First-principles data

Tm₄ZrN₅ (space group C2/m, no. 12) was studied in r2SCAN, where its cell volume V (20 atoms) equals 264.6 Å³ and its volume per atom equals 13.23 Å³.
Within r2SCAN, Nb₃WO₈ (space group Cmmm, no. 65) is found to have a cell volume V (Z = 2) of 279.5 Å³ and a volume per atom of 11.65 Å³.
YMn4Ga8 (space group I4/mmm) was studied in PBE, where its cell volume V (26 atoms) equals 403.5 Å³.
Within PBEsol, Al2NP (space group R3m) is found to have a cell volume V (hexagonal axes) of 179.4 Å³ and a number of formula units Z of 3.
Within r2SCAN, Fe₅RhIr₆ (space group Cmmm, no. 65) is found to have a cell volume V of 322.8 Å³, a number of atoms in the cell of 24 and a volume per atom of 13.45 Å³.
alpha-strontium disilicide was studied in PET-MAD-S 1.6 (machine-learned potential), where its cell volume V (12 atoms) equals 279.0 Å³.
Within r2SCAN, Y₇Pd₈AuBi₈ (space group F-43m, no. 216) is found to have a cell volume V of 2380 Å³ and a number of formula units Z of 4.
Ga2Al2B2AsP5 (space group C2) was studied in r2SCAN, where its cell volume V equals 422.8 Å³ and its number of formula units Z equals 2.